Computed values

Q: What does DFT-PBEsol give for FeAg8 (I4/mmm)?
A: The cell volume V is 291.5 Å³, the number of formula units Z is 2 and the volume per atom is 16.19 Å³.

Task: estimate the DFT-r2SCAN result for VCu2Al (Fm-3m).
Answer: cell volume V (16 atoms) 206.5 Å³

Q: What does DFT-PBE give for Ba3Pb3Ta4S16 (C2/m)?
A: The cell volume V (52 atoms) is 1518 Å³ and the volume per atom is 29.18 Å³.

Task: estimate the r2SCAN+rVV10 result for VMnIrAu (Pmmm) (remark: doubtful).
Answer: cell volume V 58.07 Å³ and number of formula units Z 1

Task: estimate the MACE-MPA-0 (machine-learned potential) result for the Rh-Co compound RhCo (P6̄m2).
Answer: cell volume V 103.0 Å³, number of formula units Z 4 and volume per atom 12.88 Å³

Task: estimate the r2SCAN+D3(BJ)-ATM result for Pd4AuSn (C2/m).
Answer: cell volume V (12 atoms) 191.2 Å³ and volume per atom 15.93 Å³

Task: estimate the SCAN+rVV10 result for AuAlSnS4 (I-4).
Answer: cell volume V 319.5 Å³ and number of atoms in the cell 14

Task: estimate the MACE-MPA-0 (machine-learned potential) result for hafnium titanium vanadium nitride (Hf₂Ti₂VN₅) (C2/m).
Answer: cell volume V (Z = 2) 208.4 Å³